First-principles data

cubic TiW<sub>2</sub>Al (space group Fm-3m) / DFT-r2SCAN / total magnetic moment: 0.5 μB/formula unit
Fe2CoNi5 (space group P4/mmm) / r2SCAN+rVV10 (remark: another spin order may be lower) / total magnetic moment: 11.14 μB/formula unit
CsCl-type mercury(II) telluride / r2SCAN+D4 / total magnetic moment: 0.00 μB/formula unit
tetragonal RaZnSbP (space group P4/nmm) / r2SCAN+rVV10 / total magnetic moment: 0.00 μB/formula unit
tetragonal MnHfN<sub>2</sub> (space group I4<sub>1</sub>/amd) / DFT-r2SCAN / total magnetic moment: 4.47 μB/formula unit
orthorhombic PuCo<sub>2</sub>Si<sub>2</sub> (space group Fmmm) / DFT-HSE06 / total magnetic moment: 0.00 μB/formula unit
orthorhombic CoTiTaO<sub>6</sub> (space group Cmm2) / r2SCAN+U / total magnetic moment: 0.00 μB/formula unit
tetragonal BaCa<sub>8</sub>Y<sub>4</sub>Hf<sub>16</sub>Cu<sub>6</sub>Te<sub>12</sub>Se (space group P4/mmm) / DFT-r2SCAN / total magnetic moment: 0.00 μB/formula unit
rhombohedral GdAlCO (space group R-3m) / DFT-r2SCAN / total magnetic moment: 3.50 μB/formula unit
orthorhombic U<sub>2</sub>TlSe<sub>6</sub> (space group Immm) / DFT-HSE06 (remark: other calculations of this phase find no net moment) / total magnetic moment: 4.40 μB/formula unit
monoclinic RbMn<sub>3</sub>CrO<sub>8</sub> (space group P2/m) / r2SCAN+rVV10 (remark: the magnetic order is undecided) / total magnetic moment: 6.00 μB/formula unit
rhombohedral GeCr<sub>2</sub>SiSe<sub>6</sub> (space group R3) / HSEsol (remark: another spin order may be lower) / total magnetic moment: 6.0 μB/formula unit
orthorhombic PtCu<sub>5</sub>Zn<sub>3</sub> (space group Imm2) / DFT-r2SCAN / total magnetic moment: 0.00 μB/formula unit
cubic Ta<sub>3</sub>VMn<sub>4</sub>Co<sub>8</sub> (space group Pm-3m) / DFT-r2SCAN (remark: another spin order may be lower) / total magnetic moment: 24.01 μB/formula unit
monoclinic Mn<sub>3</sub>Se<sub>2</sub>S<sub>4</sub> (space group P2<sub>1</sub>/c) / DFT-r2SCAN / total magnetic moment: 0.00 μB/formula unit
tetragonal Sr<sub>2</sub>CuFeO<sub>6</sub> (space group P4/mmm) / r2SCAN+U / total magnetic moment: 0.36 μB/formula unit